{"formula": "EuOF", "sg": "R-3m", "xc": "DFT-r2SCAN", "E_above_hull [meV per atom]": 0.0, "cohesive energy Ec [eV/atom]": 5.59, "crystal density [g/cc]": 7.37, "lab value": "EuOF (phase not stated): density 7.37 g/cm³"}
{"formula": "L12 NbRh3", "case": "Si dopant on a Rh site, Si doping level: 16.7%", "xc": "DFT-HSE06", "density of electronic states g(E) within roughly 0.4 eV on either side of the Fermi level [states/eV per atom]": 0.654}
{"formula": "SeO2", "sg": "P42/mbc", "xc": "r2SCAN+rVV10", "wavenumber shift per unit pressure of the highest-lying mode [cm-1/GPa]": -1.4, "Gruneisen parameter of the highest phonon mode": -0.04, "minimum mode Grüneisen parameter for frequencies at or above 50 cm-1": -0.26, "B0 [GPa]": 29}
{"formula": "La2Fe2O3S2", "sg": "I4/mmm", "xc": "GW (G0W0 from r2SCAN)", "computed band gap [eV]": 1.3}